We ran DFT-r2SCAN on LaBN2 (010) (P-1) (outermost layer N, subsurface N and La2B2N) and found that its outer atoms move out from slab middle (N) is -0.40 Å.
When SnBeN2 (Pna21) is calculated with DFT-r2SCAN, the vibrational free energy (50 K) is 88 meV/atom, the vibrational free energy (100 K) is 87 meV/atom, the vibrational free energy (200 K) is 81 meV/atom, the vibrational free energy (298 K) is 70 meV/atom, the vibrational free energy (600 K) is 5 meV/atom and the vibrational free energy (1000 K) is -134 meV/atom.
We ran DFT-r2SCAN on GaCe2LiS5 (Cmc21) and found that its mean Bader basin volume (Li) is 3.6 Å³, its mean Bader basin volume (Ce) is 19.8 Å³, its mean Bader basin volume (Ga) is 11.9 Å³ and its mean Bader basin volume (S) is 26.9 Å³.
We ran DFT-r2SCAN on Ag2BeGeO4 (I-4) and found that its mean Bader charge (Ag) is 0.63 e, its mean Bader charge (Be) is 1.77 e, its mean Bader charge (Ge) is 2.45 e and its mean Bader charge (O) is -1.37 e.